With PET-OMat-S (machine-learned potential), we obtain for TaCo2Ag [Fm-3m] a volume of the unit cell (Z = 4) of 219.8 Å³.